crystal, symmetry, functional, remark, calculated G0W0+BSE optical gap [eV], G0W0-BSE energy of the first direct exciton [eV]
BaLu2Te4, #62, G0W0 with the Wannier-Mott model (from r2SCAN), with the binding by the Wannier-Mott model, 1.75, 1.75